DFT results

Crystal & Method & Remark & Result & measured \\
\hline
crystalline AuNb electrode on a-Al2O3, interfacial oxygen 4.5 nm⁻² & r²SCAN with HSE06 band edges & a learned potential made the glass; doubtful & E_F − E_v at the interface 3.628 eV & - \\
a-Be0.9Ge0.1O1.1/4H-SiC stack & r²SCAN with hybrid band edges & a learned potential made the glass & ΔE_v (semiconductor relative to the insulator) 2.603 eV & - \\
a-La0.6Dy0.4O1.5/4H-SiC stack & r²SCAN with hybrid band edges & a learned potential made the glass; 4f levels left out & ΔE_v (semiconductor relative to the insulator) 1.979 eV & - \\
Ir3Ta electrode on a-Al2O3 & r²SCAN with HSE06 band edges & a learned potential made the glass; doubtful & E_F − E_v at the interface 3.61 eV & - \\
crystalline TaC electrode on a-HfO2 & r²SCAN with HSE06 band edges & a learned potential made the glass; doubtful & E_F − E_v at the interface 4.036 eV & - \\
Bi3Fe on amorphous HfO2 & r²SCAN with HSE06 band edges & a learned potential made the glass; doubtful & E_F − E_v at the interface 3.503 eV & - \\
crystalline TaWN2 on amorphous Al2O3 with 4.5 O/nm² between them & r²SCAN with HSE06 band edges & a learned potential made the glass; doubtful & E_F − E_v at the interface 3.657 eV & - \\
crystalline NbYC2 on amorphous ZrO2 with 7 O/nm² between them & r²SCAN with HSE06 band edges & a learned potential made the glass; doubtful & E_F − E_v at the interface 4.088 eV & - \\
Sc3Be electrode on a-SiO2 & r²SCAN with HSE06 band edges & a learned potential made the glass; doubtful & E_F − E_v at the interface 5.798 eV & - \\
amorphous Al2Zn2O5 on GaN & r²SCAN with hybrid band edges & a learned potential made the glass & ΔE_v (semiconductor relative to the insulator) 1.171 eV & - \\
tetragonal MoO2 (001)/cubic PbS (100) contact, fit 2 & r²SCAN+rVV10 with HSE06 band edges & this method failed a lab check: a barrier's change between two metals on one substrate & E_F − E_v at the interface 0.834 eV & - \\
crystalline Mo3TiN4 electrode on a-Al2O3, interfacial oxygen 7 nm⁻² & r²SCAN with HSE06 band edges & a learned potential made the glass; doubtful & E_F − E_v at the interface 2.127 eV & - \\
amorphous Si2Ta2O9 on GaN & r²SCAN with hybrid band edges & a learned potential made the glass & ΔE_v (semiconductor relative to the insulator) 1.74 eV & - \\
Re3Ru electrode on a-ZrO2 & r²SCAN with HSE06 band edges & a learned potential made the glass; doubtful & E_F − E_v at the interface 3.563 eV & - \\
a-BScO3/4H-SiC stack & r²SCAN with hybrid band edges & a learned potential made the glass & ΔE_v (semiconductor relative to the insulator) 2.80 eV & - \\
crystalline IrNi electrode on a-HfO2, interfacial oxygen 4.5 nm⁻² & r²SCAN with HSE06 band edges & a learned potential made the glass; doubtful & E_F − E_v at the interface 2.565 eV & - \\
a-P0.7Ga0.3O1.89N0.21/4H-SiC stack & r²SCAN with hybrid band edges & a learned potential made the glass & ΔE_v (semiconductor relative to the insulator) 1.432 eV & - \\
largely disordered Ir3La on amorphous ZrO2 & r²SCAN with HSE06 band edges & a learned potential made the glass; doubtful & E_F − E_v at the interface 3.875 eV & - \\
GeO2/Ge (111) stack & r²SCAN with HSE06 band edges & a learned potential made the glass; this method missed its lab check & ΔE_v (semiconductor relative to the insulator) 3.33 eV; internal photoemission barrier 1.46 eV & the interface of Ge with GeO2: valence band offset = 3.8 eV (Ge's edge is the higher) \\
Fe2CuGe2/β-Ga2O3 (001) interface & r²SCAN with HSE06 band edges & this method failed its lab check & E_F − E_v at the interface 3.06 eV & - \\
a-AlPO4/GaN stack & r²SCAN with hybrid band edges & a learned potential made the glass & ΔE_v (semiconductor relative to the insulator) 1.83 eV & - \\
a-Dy0.7Mg0.3O1.35/GaN stack & r²SCAN with hybrid band edges & a learned potential made the glass; 4f levels left out & ΔE_v (semiconductor relative to the insulator) 1.052 eV & - \\
a-Y0.8Ba0.2O1.4/4H-SiC stack & r²SCAN with hybrid band edges & a learned potential made the glass & ΔE_v (semiconductor relative to the insulator) 2.327 eV & - \\
crystalline MoN on amorphous ZrO2 with 7 O/nm² between them & r²SCAN with HSE06 band edges & a learned potential made the glass; doubtful & E_F − E_v at the interface 2.611 eV & - \\
crystalline IrZn on amorphous ZrO2 with 4.5 O/nm² between them & r²SCAN with HSE06 band edges & a learned potential made the glass; doubtful & E_F − E_v at the interface 2.822 eV & - \\
crystalline PdRe electrode on a-ZrO2 & r²SCAN with HSE06 band edges & a learned potential made the glass; doubtful & E_F − E_v at the interface 3.466 eV & - \\
NiTa electrode on a-SiO2 & r²SCAN with HSE06 band edges & a learned potential made the glass; doubtful & E_F − E_v at the interface 5.17 eV & - \\
crystalline Ta3YN4 electrode on a-Al2O3, interfacial oxygen 7 nm⁻² & r²SCAN with HSE06 band edges & a learned potential made the glass; doubtful & E_F − E_v at the interface 3.462 eV & - \\
crystalline Nb3Pt electrode on a-HfSiO4, interfacial oxygen 4.5 nm⁻² & r²SCAN with HSE06 band edges & a learned potential made the glass; doubtful & E_F − E_v at the interface 4.335 eV & - \\
a-GaNbO4/4H-SiC stack & r²SCAN with hybrid band edges & a learned potential made the glass & ΔE_v (semiconductor relative to the insulator) 2.409 eV & - \\
GaW electrode on a-Al2O3 & r²SCAN with HSE06 band edges & a learned potential made the glass; doubtful & E_F − E_v at the interface 4.254 eV & - \\
largely disordered Ba3Ru electrode on a-HfO2, interfacial oxygen 2 nm⁻² & r²SCAN with HSE06 band edges & a learned potential made the glass; doubtful & E_F − E_v at the interface 4.623 eV & - \\